Calculated properties

Ag2ZnSiSe2S2 (space group C2) by r2SCAN → unit-cell volume 357.0 Å³, number of atoms in the cell 16
Ca2SnS3 (calcium tin sulfide) (space group #164) by MACE-MPA-0 (machine-learned potential) → unit-cell volume 146.1 Å³, number of formula units Z 1
Tm2Ru3Ge5 (thulium ruthenium germanide) (space group #72) by r2SCAN → unit-cell volume 688.4 Å³, number of atoms in the cell 40
Co4FePtNi12 intermetallic (space group #2) by r2SCAN → unit-cell volume (Z = 1) 197.1 Å³
Cs2K2Cd4AsP3 (space group Cm) by CHGNet 0.3.0 (machine-learned potential) → unit-cell volume 771.5 Å³, number of atoms in the cell 24
YNiGe2 (yttrium nickel germanide) (space group #38) by PBEsol → unit-cell volume 157.5 Å³, number of atoms in the cell 8
Al2WO6 (aluminum tungsten oxide) (space group #162) by r2SCAN → unit-cell volume 83.69 Å³, number of formula units Z 1
Sc3Sn2N2 (scandium tin nitride) (space group #166) by r2SCAN → unit-cell volume (hexagonal axes, 21 atoms) 344.8 Å³